Calculations on Ni14RhGa [Amm2, #38] with r2SCAN yield a Drude plasma frequency of 4.39 eV, an rms band velocity at the Fermi level of 2.68 ×10⁵ m/s, an interconnect figure of merit ρλ of 9.01 ×10⁻¹⁶ Ω m², a minimum unscreened plasma frequency of 4.08 eV, an ω_p,max of 4.69 eV and a figure of merit ρλ along the optimal transport axis of 8.28 ×10⁻¹⁶ Ω m².

With r2SCAN, we obtain for ScIrZn4 [F-43m, #216] a 3d orbital population per Sc atom (occupied states) of 2.2, a normalized first moment of the occupied Sc 3d projected density of states about the VBM of -2.58 eV, a 5d orbital population per Ir atom (occupied states) of 8.4, a normalized first moment of the occupied Ir 5d projected density of states about the VBM of -2.68 eV, a 3d orbital population per Zn atom (occupied states) of 9.9 and a normalized first moment of the occupied Zn 3d projected density of states about the VBM of -8.01 eV.